DFT results

1. LiMgAs (P4/nmm), (100) surface, 9.8 Å film: rev-vdW-DF2 work function 3.98 eV
2. ordered NbAs0.5P0.5 (100) (No. 44), 5.1 Å thick film: revPBE work function 4.44 eV
3. WGeSi, (100) film, about 8 Å thick, with Pt for the outermost Ge: r2SCAN work function 4.84 eV
4. Ca3Al2Ge2 (010) (No. 71): PBE work function 2.24 eV